Cu₂AgAsTe₄ (Pmn2₁) by MGGAC => calculated energy gap 0.00 eV
Sn₆Ti₁₀Si (P3̄1m) by DFT-r2SCAN => titanium 3d occupation number per atom 3.0, DOS-weighted average of E − E_F over occupied Ti 3d states -1.41 eV, tin 5s occupation number per atom 1.4, DOS-weighted average of E − E_F over occupied Sn 5s states -7.97 eV, tin 5p occupation number per atom 3.1, DOS-weighted average of E − E_F over occupied Sn 5p states -2.91 eV
HfCu₄Te₄ (I4̄2m) by r2SCAN and r2SCAN+rVV10 => static dielectric constant ε_0 10.4
Ga₃AgCa₂ (Fmmm) by DFT-r2SCAN => unscreened Drude ħω_p 4.64 eV, minimum unscreened plasma energy over polarizations 4.03 eV, lowest bulk plasmon energy 12.24 eV, plasmonic figure of merit −ε′/ε″ at 633 nm 0.27, percentage of solar radiation absorbed by an opaque slab 38 %, luminous transmittance of a 10 nm thick film 31 %
Y₂SiCl₂ (P3̄m1) by r2SCAN+rVV10 shifted to the HSE06 gap => refractive index n (λ → ∞) 3.61, electronic part of the relative permittivity (ε_el) 13.1, long-wavelength birefringence 1.345, birefringence value (Δn) at λ = 589 nm 1.849, photon energy hν at the 1 per micron onset of direct absorption 0.82 eV
PdSnSb (F-43m) by DFT-r2SCAN => average Bader volume per Pd atom 20.2 Å3, average Bader volume per Sn atom 23.2 Å3, average Bader volume per Sb atom 26.7 Å3
pyrochlore Ir₂Pb₂O₇ by DFT-HSE06 => calculated energy gap 0.51 eV
ScBi₃S₆ (P2₁/m), electrons in the conduction band by r2SCAN+SOC (remark: The undoped crystal's own electrons and holes change the coefficient by 10 μV/K or more up to 10¹⁹ per cm³ at 900 K, and the second set's often at heavier doping and lower temperature too. Those values hang on the gap, and on giving electrons and holes the same relaxation time. r2SCAN usually makes a gap too narrow. HSE06 gives these bands a gap of 1.07 eV) => Seebeck coefficient at room temperature and a carrier concentration of 1e+18 cm⁻³ -474 uV/K, Seebeck coefficient at room temperature and a carrier concentration of 1e+19 cm⁻³ -282 uV/K, Seebeck coefficient at room temperature and a carrier concentration of 1e+20 cm⁻³ -126 uV/K
Ba₂Pd₆GeBi (C2/m) by DFT-r2SCAN => modulus of the germanium nuclear quadrupole coupling e²Qq/h 55.4 MHz, Ge NQR frequency ν_NQR (highest line) 9.10 MHz, EFG tensor eigenvalue V_zz for Bi 18.1 ×10²¹ V/m², Bi-site field-gradient asymmetry parameter 0.95, modulus of the bismuth nuclear quadrupole coupling e²Qq/h 185 MHz, Bi NQR frequency ν_NQR (highest line) 28.4 MHz
Sn₂Ga₃RuSc₃ (P6̄2m) by DFT-r2SCAN => absorptive part ε_2 of the interband dielectric function averaged from 800 to 2500 nm 23
IrCuAgF₆ (P4₂nm) by DFT-r2SCAN => average Ag Bader charge 0.89 e, average Cu Bader charge 1.28 e, average Ir Bader charge 1.83 e, average F Bader charge -0.67 e
YZn2Ge (P4/mmm), +2.4% biaxial strain in the (001) plane by WC => electronic density of states near the Fermi level (within about 0.2 eV) 0.315 states/eV per atom, mean Fermi velocity ⟨v_F⟩ 8.599 10⁵ m/s
BeCsPO₄ (Pnma), electrons in the conduction band by HSE06+SOC => (S²σ/τ)_max at room temperature 2.8 ×10¹⁰ W/(m K² s), (S²σ/τ)_max at T = 600 K 7.9 ×10¹⁰ W/(m K² s), (S²σ/τ)_max at T = 900 K 14 ×10¹⁰ W/(m K² s)
H2I3 (Fdd2) by r2SCAN+rVV10 => imaginary part of the interband dielectric function at 0.5 eV 8.3, imaginary part of the interband dielectric function at 0.75 eV 2.1, imaginary part of the interband dielectric function at 1 eV 1.1, imaginary part of the interband dielectric function at 1.25 eV 0.94, imaginary part of the interband dielectric function at 1.5 eV 0.64, imaginary part of the interband dielectric function at 2 eV 0.16
Y₂Se₂S (Immm), (011) facet, Se termination above Y, from the bulk band edges by DFT-HSE06 => conduction band minimum below the vacuum level 4.34 eV
NiGa2O4 (Imma) by r2SCAN+U and HSE06 => wavenumber of the most intense infrared band 409 1/cm, integrated IR intensity (strongest peak) 843 km/mol, ΣI_IR 4197 km/mol, highest polar LO phonon frequency 728 1/cm
CuTa2O6 (Immm), (110) surface by r2SCAN+U => surface energy per unit area 1.15 J/m²
MoNbCSn (P3̄m1) by PET-MAD-S 1.6 (machine-learned potential) => c44 84.29 GPa, Poisson's ratio from the Hill-averaged bulk and shear moduli 0.282, polycrystalline longitudinal sound velocity 5.332 km/s, v_t (polycrystal) 2.939 km/s, Debye temperature Θ_D from the average sound velocity 392.7 K
AlInBP₃ (Pmn2₁) by DFT-PBEsol => volume per atom 18.4 Å^3/atom
InRbCs₂P₂ (Ibam), interstitial P (Pᵢ) by r2SCAN+rVV10 with HSE06 band edges => charge-state transition level (+/2+) referenced to the VBM 0.16 eV, charge-state transition level (+/2+) under the CBM 1.40 eV, charge-state transition level (0/+) referenced to the VBM 0.38 eV, charge-state transition level (0/+) under the CBM 1.18 eV, charge-state transition level (−/0) referenced to the VBM 1.26 eV, charge-state transition level (−/0) under the CBM 0.29 eV
Y2PdPt3Ga2 (P3m1) by DFT-r2SCAN => elastic constant C11 204 GPa, elastic constant C12 129 GPa, elastic constant C13 90.6 GPa, elastic constant C33 184 GPa, elastic constant C44 47.8 GPa, elastic constant C14 0.1 GPa
La₅SrF₁₇ (P1) by DFT-r2SCAN => electronic part of the relative permittivity (ε_el) 2.63, lattice contribution to the permittivity ε_latt 11.4, optical index n 1.62, refractive index anisotropy (Δn) 0.009, below-gap reflectance 0.056, α_e 27.7 Å³ per formula unit
ordered Sr₀.₅Ca₀.₅O₂ (C2), electrons in the conduction band by r2SCAN+SOC => Seebeck coefficient at 900 K and a carrier concentration of 1e+18 cm⁻³ -752 uV/K, Seebeck coefficient at 900 K and a carrier concentration of 1e+19 cm⁻³ -553 uV/K, Seebeck coefficient at 900 K and a carrier concentration of 1e+20 cm⁻³ -356 uV/K, Seebeck coefficient at 900 K and a carrier concentration of 1e+21 cm⁻³ -166 uV/K
Na2BaCeBr8 (P2/m) by r2SCAN+rVV10 shifted to the HSE06 gap => refractive index n (λ → ∞) 1.87, electronic part of the relative permittivity (ε_el) 3.49, 589 nm refractive index 1.95, long-wavelength birefringence 0.046, birefringence value (Δn) at λ = 589 nm 0.157, photon energy hν at the 1 per micron onset of direct absorption 1.76 eV